With r2SCAN+rVV10, we obtain for sodium trifluoroberyllate (NaBeF₃) [Cc] a ΔEf of -3.3 eV/atom.
Calculations on Ba₂ZnO₂Br₂ [C2/m] with r2SCAN+rVV10 yield a ΔEf of -2.4 eV/atom.
With r2SCAN+D4, we obtain for AsBr₃Cl₂ [P6₃/mmc] a ΔEf of -0.4 eV/atom.
With r2SCAN, we obtain for LiZrOsSn [F4̄3m] a ΔEf of -0.4 eV/atom.
As measured, ZnCu (β′, Pm-3m) has a formation enthalpy of -23.45 kJ/mol (298 K). Calculations on ZnCu [Pmma] with SevenNet-0 (machine-learned potential) yield a ΔEf of -0.1 eV/atom.
Calculations on RbMgSF [Cmcm] with r2SCAN+rVV10 yield a ΔEf of -2.3 eV/atom.
With r2SCAN, we obtain for Li₂TiMoSi₄ [P4/mmm] a ΔEf of -0.3 eV/atom.
Calculations on Ce₃Ni₂B₂N₃ [I4/mmm] with r2SCAN yield a ΔEf of -1.2 eV/atom.